Computed values

cubic PbHg<sub>3</sub>Te<sub>4</sub> (#215)
functional: revTPSS
cell volume V (8 atoms): 310.0 Å³

cubic Sr<sub>2</sub>TiSnO<sub>6</sub> (#225)
functional: SCAN
cell volume V: 506.8 Å³
number of formula units Z: 4

rhombohedral ZnSiN<sub>2</sub> (#166)
functional: GGA-PBEsol
cell volume V (hexagonal axes): 102.4 Å³
number of formula units Z: 3

cubic CaYCuAg (#216)
functional: LDA
cell volume V: 334.9 Å³
number of atoms in the cell: 16

monoclinic Ni<sub>3</sub>Pd<sub>4</sub> (#12)
functional: r²SCAN
cell volume V (14 atoms): 186.2 Å³

cubic Pb<sub>7</sub>SnTe<sub>8</sub> (#225)
functional: r2SCAN+rVV10
cell volume V: 2168 Å³
number of formula units Z: 4
volume per atom: 33.88 Å³

Zn2NF (Fddd)
functional: r²SCAN
cell volume V: 354.4 Å³
number of atoms in the cell: 32
volume per atom: 11.08 Å³

MnPd2F6 (P2)
functional: r2SCAN+U
cell volume V: 241.2 Å³
number of formula units Z: 2